Calculated properties

Pd(110)/GaS monolayer was studied in r2SCAN+rVV10, where its unrelaxed work of separation equals 1.28 J/m², its spacing equals 2.07 Å and its work function of the contact equals 4.77 eV.

Within DFT (r2SCAN), BaSiSnSrZn2 in P3m1 is found to have an elastic constant (C11) of 102 GPa, an elastic constant (C12) of 24.8 GPa, an elastic constant (C13) of 26.1 GPa, an elastic constant (C33) of 62.8 GPa, an elastic constant (C44) of 30.9 GPa and an elastic constant (C14) of 2.5 GPa.

Within DFT (r2SCAN), the (11-21) surface plane of Mg-Zn-Ga compound Mg2Zn3Ga in P63/mmc is found to have a surface energy of 0.9 J/m².

Within HSE06 with spin–orbit coupling, conduction electrons in Ag2CdGeS4 in Pna21 is found to have a Seebeck coefficient at 900 K (doping 1e+18 per cm³) of -429 μV/K, a Seebeck coefficient at 900 K (doping 1e+19 per cm³) of -238 μV/K and a Seebeck coefficient at 900 K (doping 1e+20 per cm³) of -88 μV/K.

ClIO2Sc2 in P4mm was studied in hybrid DFT (HSE06), where its computed band gap equals 3.1 eV.

Within DFT (r2SCAN), the Ti-Mo-Al compound Ti6MoAl5 in Cmmm is found to have a nearest neighbours (Ti–Al) of 2.68 Å and a nearest neighbours (Ti–Mo) of 2.73 Å.

As2NNi2Sr2 in C2/m (under uniaxial strain of -1% in the [001] direction) was studied in PBEsol+DMFT, where its largest lasting moment of a d shell in the paramagnet equals 0.099 μB, its largest instantaneous moment of a d shell equals 1.082 μB and its mass enhancement of the quasiparticles equals 1.241.

AlSe (aluminum monoselenide) in R3m was studied in r2SCAN+rVV10, where its electrons per atom (filled shells, Al 3p) equals 1.8, its electrons per atom (filled shells, Se 4p) equals 4.5 and its band centre from the valence band top (filled shells, Se 4p) equals -3.28 eV.

Within SG4, the Ba-Ru-Ga compound BaRuGa6 in P4/mmm is found to have a computed band gap of 0.0 eV.

A small hole polaron in dolomite-type barium titanium borate in R-3 was studied in DFT (r2SCAN) (remark: The perfect crystal gains by a distortion that a defect or a carrier set off in another calculation, so it is probably unstable at 0 K, and these numbers are for the undistorted form), where its trapping energy equals 0.59 eV, its level above valence band equals 1.71 eV, its distortion energy equals 1.12 eV and its hopping barrier equals 0.22 eV.

Within DFT (r2SCAN), the (001) surface of Ba3Sr2Ge2N6 in C2/m is found to have a surface ionization energy of 1.4 eV.

Within rev-vdW-DF2, neutral La on the Mg site in magnesium lanthanum germanide (MgLa2Ge2) in P4/mbm (30 atoms per supercell, pure elements as reference) (remark: doubtful: it includes the strain energy of another functional's geometry) is found to have a formation energy of 0.4 eV.

grumiplucite (Bi2HgS4) in C2/m was studied in r2SCAN+rVV10, where its electron effective mass equals 0.29 electron masses.

Within DFT (r2SCAN), iridium germanide (Ir3Ge7) in Im-3m is found to have an absorption of a small sphere in water (400 to 700 nm) of 6.7 μm²/μm³ and an absorption of a small sphere in water (700 to 1350 nm) of 2.0 μm²/μm³.

Within DFT-LDA, tungsten manganese silicide (WMn2Si) in Fm-3m is found to have a formation energy of -0.4 eV per atom.

Within DFT (PBEsol), AlGa3N2Sb2 in R3m is found to have a lowest optical phonon at the zone centre (negative if imaginary) of -29.86 cm⁻¹.

Within r2SCAN+rVV10, the (0001) surface of Ca2LaN2 in R-3m is found to have a work function of 3.5 eV.

Within MACE-MPA-0 (machine-learned potential), the Sr-Ag-Al compound Sr2AgAl in P4/mmm is found to have a bulk modulus of 27 GPa.

Within PET-MAD-S 1.6 (machine-learned potential), AsCa2Rb2Sb in P4mm (remark: without LO-TO splitting) is found to have a highest zone-center phonon of 212 cm⁻¹.

Within DFT (r2SCAN), the Y-Sc-Al compound YScAl6 in P-6m2 is found to have a mean interband ε2 from 800 to 2500 nm of 33.

Within r2SCAN+rVV10 with HSE06 band edges, a Te vacancy in hexagonal GST-147 (defect at 2d (1/3, 2/3, 0.65), optimal synthesis conditions for its formation) (remark: further charges may be stable) is found to have a formation energy with Fermi level in mid gap of 1.33 eV.

Within r2SCAN+rVV10 with HSE06 band edges, the Sc self-interstitial in ScOCl (scandium oxychloride) in Pmmn (remark: further charges may be stable) is found to have a transition level above valence band (+3/+2) of 3.10 eV, a transition level below conduction band (+3/+2) of 2.90 eV, a transition level above valence band (+2/+1) of 4.28 eV, a transition level below conduction band (+2/+1) of 1.72 eV, a transition level above valence band (+1/0) of 5.11 eV and a transition level below conduction band (+1/0) of 0.89 eV.

Within LAK, K4Nb2S11 in Pca21 is found to have a formation energy of -1.1 eV per atom.

Na2BeO2 (sodium beryllate) in P21/c was studied in r2SCAN shifted to the HSE06 gap, where its refractive index at long wavelengths equals 1.57, its electronic permittivity equals 2.45, its refractive index at 589 nm equals 1.59, its birefringence at long wavelengths equals 0.002, its birefringence at 589 nm equals 0.002 and its Abbe number equals 37.